Calculated properties

YSb3Se6 in P21/m
functional: r2SCAN+rVV10
volume of the conventional unit cell: 554.8 Å³
number of atoms in the cell: 20

AgLaTiO4 in P4/nmm
functional: HSE06
volume of the conventional unit cell: 193.6 Å³
number of formula units Z: 2
volume per atom: 13.83 Å³

Mg16Sn7Ge8SiP32 in I-4
functional: r2SCANh
volume of the conventional unit cell: 2958 Å³
number of formula units Z: 2

TiVMnCo in P4mm
functional: PBEsol
volume of the conventional unit cell (Z = 1): 48.04 Å³

Hg2SnSiP4 in C2
functional: PET-MAD-S 1.6+D3(BJ) (machine-learned potential)
volume of the conventional unit cell: 365.0 Å³
number of atoms in the cell: 16

33R-SiC
functional: PBEsol
volume of the conventional unit cell (hexagonal axes, 66 atoms): 682.1 Å³

RhCu3Al6 in P3m1
functional: PBEsol
volume of the conventional unit cell: 147.2 Å³
number of atoms in the cell: 10

Cd2Zn4S3TeSe2 in Cm
functional: r2SCAN
volume of the conventional unit cell (24 atoms): 572.8 Å³

SrAu3 in Pmmm
functional: r2SCAN
volume of the conventional unit cell (4 atoms): 99.96 Å³
volume per atom: 24.99 Å³

CsCl-type CuSc
functional: optB88-vdW
volume of the conventional unit cell (2 atoms): 34.27 Å³
volume per atom: 17.14 Å³

VGeSb in I4mm
functional: HSEsol
volume of the conventional unit cell: 97.34 Å³
number of atoms in the cell: 6

InGa2Al2P5 in Imm2
functional: SevenNet-0+D3(BJ) (machine-learned potential)
volume of the conventional unit cell (20 atoms): 422.8 Å³

Cs3K2In(CN2)3 in P1
functional: r2SCAN+rVV10
volume of the conventional unit cell (15 atoms): 335.6 Å³
volume per atom: 22.37 Å³

GaAlO3 in R32
functional: r2SCAN
volume of the conventional unit cell (hexagonal axes, Z = 6): 272.9 Å³
volume per atom: 9.095 Å³

ReO2 in P2_1/c
functional: r2SCAN
volume of the conventional unit cell: 188.5 Å³
number of formula units Z: 6

Sr2TaTiNi2As4 in C222
functional: r2SCAN
volume of the conventional unit cell (20 atoms): 410.4 Å³

Li2Ag5Ga in Pbam
functional: r2SCAN
volume of the conventional unit cell (Z = 2): 258.9 Å³
volume per atom: 16.18 Å³

LaYS2 in R-3m
functional: r2SCAN
volume of the conventional unit cell (hexagonal axes): 278.6 Å³
number of formula units Z: 3
volume per atom: 23.22 Å³

Cu3Mg2SbO6 in P6_3/mcm
functional: r2SCAN+U
volume of the conventional unit cell: 285.4 Å³
number of formula units Z: 2
volume per atom: 11.89 Å³

La3InSn4 in Fmm2
functional: r2SCAN
volume of the conventional unit cell: 1898 Å³
number of formula units Z: 8

Co2NbMoS6 in P63/mmc
functional: r2SCAN+rVV10
volume of the conventional unit cell (20 atoms): 348.6 Å³

Ag4Zn5Al in P4/mmm
functional: r2SCAN
volume of the conventional unit cell: 155.7 Å³
number of atoms in the cell: 10

Y2Ir2Ga in Immm
functional: PBEsol
volume of the conventional unit cell (10 atoms): 196.4 Å³

Sr8CoIrAu2 in I4/mmm
functional: HSEsol
remark: doubtful
volume of the conventional unit cell (24 atoms): 852.4 Å³